Calculated properties

## BaSc4Al5 (space group P4/mmm)
r2SCAN results
states at the Fermi level per eV per atom of its element (Ba 5d): 0.69
states at the Fermi level per eV per atom of its element (Sc 3d): 0.64
states at the Fermi level per eV per atom of its element (Al 3p): 0.27

## Ba2ReO3N (space group Cmcm)
r2SCAN results
states at the Fermi level per eV per atom of its element (Ba 5d): 0.068
states at the Fermi level per eV per atom of its element (Re 5d): 1.46
states at the Fermi level per eV per atom of its element (O 2p): 0.17
states at the Fermi level per eV per atom of its element (N 2p): 0.074

## La5Ag5Zn2 (space group C2/m)
r2SCAN results
states at the Fermi level per eV per atom of its element (La 5d): 1.34
states at the Fermi level per eV per atom of its element (La 4f): 0.14
states at the Fermi level per eV per atom of its element (Ag 4d): 0.053
states at the Fermi level per eV per atom of its element (Zn 3d): 0.008

## Ti4Ta2In (space group C2/m)
r2SCAN results
states at the Fermi level per eV per atom of its element (Ti 3d): 0.94
states at the Fermi level per eV per atom of its element (Ta 5d): 0.85
states at the Fermi level per eV per atom of its element (In 5s): 0.026
states at the Fermi level per eV per atom of its element (In 5p): 0.25

## Sc2MgZnGa2 (space group P-6m2)
r2SCAN results
states at the Fermi level per eV per atom of its element (Sc 3d): 1.27
states at the Fermi level per eV per atom of its element (Zn 3d): 0.025
states at the Fermi level per eV per atom of its element (Ga 4s): 0.008
states at the Fermi level per eV per atom of its element (Ga 4p): 0.44

## TaAuAl2 (space group P4/mmm)
r2SCAN results
states at the Fermi level per eV per atom of its element (Ta 5d): 0.85
states at the Fermi level per eV per atom of its element (Au 5d): 0.092
states at the Fermi level per eV per atom of its element (Al 3p): 0.11

## LaZnAl (space group Pnma)
r2SCAN results
states at the Fermi level per eV per atom of its element (La 5d): 0.53
states at the Fermi level per eV per atom of its element (La 4f): 0.054
states at the Fermi level per eV per atom of its element (Zn 3d): 0.009
states at the Fermi level per eV per atom of its element (Al 3p): 0.15

## Pd7InBi2Sb2 (space group C2/m)
r2SCAN results
states at the Fermi level per eV per atom of its element (Pd 4d): 0.20
states at the Fermi level per eV per atom of its element (In 5s): 0.074
states at the Fermi level per eV per atom of its element (In 5p): 0.24
states at the Fermi level per eV per atom of its element (Bi 6s): 0.031
states at the Fermi level per eV per atom of its element (Bi 6p): 0.63
states at the Fermi level per eV per atom of its element (Sb 5s): 0.057

## L21 GdAu2In
r2SCAN results
states at the Fermi level per eV per atom of its element (Gd 5d): 0.68
states at the Fermi level per eV per atom of its element (Gd 4f): 0.035
states at the Fermi level per eV per atom of its element (Au 5d): 0.086
states at the Fermi level per eV per atom of its element (In 5s): 0.030
states at the Fermi level per eV per atom of its element (In 5p): 0.51

## Np2Be4AlSi3 (space group P-4m2)
r2SCAN results
states at the Fermi level per eV per atom of its element (Np 6d): 0.28
states at the Fermi level per eV per atom of its element (Np 5f): 0.63
states at the Fermi level per eV per atom of its element (Al 3p): 0.13
states at the Fermi level per eV per atom of its element (Si 3p): 0.089

## Rb2MnSe3 (space group Cmcm)
r2SCAN+rVV10 results
states at the Fermi level per eV per atom of its element (Mn 3d): 0.11
states at the Fermi level per eV per atom of its element (Se 4p): 0.14

## YCoP (space group P63/mmc)
r2SCAN results
states at the Fermi level per eV per atom of its element (Y 4d): 0.45
states at the Fermi level per eV per atom of its element (Co 3d): 0.84
states at the Fermi level per eV per atom of its element (P 3p): 0.25

## ZrAu4 (space group I4/m)
r2SCAN results
states at the Fermi level per eV per atom of its element (Zr 4d): 0.69
states at the Fermi level per eV per atom of its element (Au 5d): 0.071

## BaPdGa4 (space group Pmma)
r2SCAN results
states at the Fermi level per eV per atom of its element (Ba 5d): 0.27
states at the Fermi level per eV per atom of its element (Pd 4d): 0.16
states at the Fermi level per eV per atom of its element (Ga 4s): 0.073
states at the Fermi level per eV per atom of its element (Ga 4p): 0.24

## YRh5In4 (space group P4/mmm)
r2SCAN results
states at the Fermi level per eV per atom of its element (Y 4d): 0.33
states at the Fermi level per eV per atom of its element (Rh 4d): 0.74
states at the Fermi level per eV per atom of its element (In 5s): 0.024
states at the Fermi level per eV per atom of its element (In 5p): 0.25

## HfRh6Sb (space group P4/mmm)
r2SCAN results
states at the Fermi level per eV per atom of its element (Hf 5d): 0.25
states at the Fermi level per eV per atom of its element (Rh 4d): 0.55
states at the Fermi level per eV per atom of its element (Sb 5s): 0.018
states at the Fermi level per eV per atom of its element (Sb 5p): 0.16

## AgCoSe2 (space group C2/m)
r2SCAN results
states at the Fermi level per eV per atom of its element (Ag 4d): 0.005
states at the Fermi level per eV per atom of its element (Co 3d): 0.042
states at the Fermi level per eV per atom of its element (Se 4p): 0.059

## Rb3Na2MgF9 (space group P-3m1)
r2SCAN results
states at the Fermi level per eV per atom of its element (F 2p): 1.50

## ScHfSnC (space group P63mc)
r2SCAN results
states at the Fermi level per eV per atom of its element (Sc 3d): 0.36
states at the Fermi level per eV per atom of its element (Hf 5d): 0.39
states at the Fermi level per eV per atom of its element (Sn 5s): 0.018
states at the Fermi level per eV per atom of its element (Sn 5p): 0.13
states at the Fermi level per eV per atom of its element (C 2p): 0.037

## Sc8Fe2In (space group Imm2)
r2SCAN results
states at the Fermi level per eV per atom of its element (Sc 3d): 0.63
states at the Fermi level per eV per atom of its element (Fe 3d): 0.89
states at the Fermi level per eV per atom of its element (In 5s): 0.010
states at the Fermi level per eV per atom of its element (In 5p): 0.21

## TbNi4As2 (space group P42/mnm)
r2SCAN results
states at the Fermi level per eV per atom of its element (Tb 5d): 0.52
states at the Fermi level per eV per atom of its element (Ni 3d): 0.90
states at the Fermi level per eV per atom of its element (As 4s): 0.022
states at the Fermi level per eV per atom of its element (As 4p): 0.37

## LaYPd3 (space group Cmcm)
r2SCAN results
states at the Fermi level per eV per atom of its element (La 5d): 0.75
states at the Fermi level per eV per atom of its element (La 4f): 0.069
states at the Fermi level per eV per atom of its element (Y 4d): 0.63
states at the Fermi level per eV per atom of its element (Pd 4d): 0.18

## BaSr3Ag (space group P21/m)
r2SCAN results
states at the Fermi level per eV per atom of its element (Ba 5d): 1.24
states at the Fermi level per eV per atom of its element (Sr 4d): 0.84
states at the Fermi level per eV per atom of its element (Ag 4d): 0.023

## La2AgGa (space group Fm-3m)
r2SCAN results
states at the Fermi level per eV per atom of its element (La 5d): 1.04
states at the Fermi level per eV per atom of its element (La 4f): 0.082
states at the Fermi level per eV per atom of its element (Ag 4d): 0.095
states at the Fermi level per eV per atom of its element (Ga 4s): 0.032
states at the Fermi level per eV per atom of its element (Ga 4p): 0.63